Calculated properties

- Ba2SnTiO6 (Amm2, no. 38), +1% uniaxial strain along [001]: rigid-ion Morse (force field) (remark: doubtful) energy relative to the unstrained cell 0.973 meV/atom, uniaxial stress, positive in tension 2.307 GPa
- NiRu (Pmm2, no. 25): LDA density of states within about 0.2 eV of the Fermi level 1.212 states/eV per atom